Simulation summary

Crystal; Space group; Method; Result
LaY2SnC; P4/mmm, No. 123; DFT-r2SCAN; "mean atoms-in-molecules (AIM) charge on La 1.34 e; mean atoms-in-molecules (AIM) charge on Y 1.57 e; mean atoms-in-molecules (AIM) charge on Sn -2.19 e; mean atoms-in-molecules (AIM) charge on C -2.28 e"
Nb12Sn3Bi; Pmmm, No. 47; DFT-r2SCAN; "mean atoms-in-molecules (AIM) charge on Nb 0.32 e; mean atoms-in-molecules (AIM) charge on Sn -0.96 e; mean atoms-in-molecules (AIM) charge on Bi -1.02 e"
Ni3TeO6; P21/c, No. 14; r2SCAN+U; "mean atoms-in-molecules (AIM) charge on Ni 1.36 e; mean atoms-in-molecules (AIM) charge on Te 3.40 e; mean atoms-in-molecules (AIM) charge on O -1.25 e"
BaYAlS4; P21/m; r2SCAN+rVV10; "mean atoms-in-molecules (AIM) charge on Ba 1.53 e; mean atoms-in-molecules (AIM) charge on Y 2.06 e; mean atoms-in-molecules (AIM) charge on Al 2.35 e; mean atoms-in-molecules (AIM) charge on S -1.49 e"
YTiP; P4/nmm, No. 129; DFT-r2SCAN; "mean atoms-in-molecules (AIM) charge on Y 1.41 e; mean atoms-in-molecules (AIM) charge on Ti 0.79 e; mean atoms-in-molecules (AIM) charge on P -2.18 e"
TaCuGaAl; Pmmm, No. 47; DFT-r2SCAN; "mean atoms-in-molecules (AIM) charge on Ta 0.25 e; mean atoms-in-molecules (AIM) charge on Cu -0.66 e; mean atoms-in-molecules (AIM) charge on Ga -0.58 e; mean atoms-in-molecules (AIM) charge on Al 0.99 e"
CsRbMgI4; P21/m, No. 11; r2SCAN+rVV10; "mean atoms-in-molecules (AIM) charge on Cs 0.84 e; mean atoms-in-molecules (AIM) charge on Rb 0.84 e; mean atoms-in-molecules (AIM) charge on Mg 1.64 e; mean atoms-in-molecules (AIM) charge on I -0.83 e"
Zr2V2Rh; I4/mmm; DFT-r2SCAN; "mean atoms-in-molecules (AIM) charge on Zr 1.13 e; mean atoms-in-molecules (AIM) charge on V -0.27 e; mean atoms-in-molecules (AIM) charge on Rh -1.72 e"
TaNbGaB; P-3m1; DFT-r2SCAN; "mean atoms-in-molecules (AIM) charge on Ta 1.25 e; mean atoms-in-molecules (AIM) charge on Nb 1.16 e; mean atoms-in-molecules (AIM) charge on Ga -0.70 e; mean atoms-in-molecules (AIM) charge on B -1.72 e"
MnP2O8; C2/c, No. 15; r2SCAN+U; "mean atoms-in-molecules (AIM) charge on Mn 2.18 e; mean atoms-in-molecules (AIM) charge on P 3.87 e; mean atoms-in-molecules (AIM) charge on O -1.24 e"
YAg2F6; Immm, No. 71; DFT-r2SCAN; "mean atoms-in-molecules (AIM) charge on Ag 1.08 e; mean atoms-in-molecules (AIM) charge on Y 2.41 e; mean atoms-in-molecules (AIM) charge on F -0.76 e"
C12H17OP; P21, No. 4; r2SCAN+rVV10; "mean atoms-in-molecules (AIM) charge on C -0.17 e; mean atoms-in-molecules (AIM) charge on H 0.03 e; mean atoms-in-molecules (AIM) charge on P 3.05 e; mean atoms-in-molecules (AIM) charge on O -1.52 e"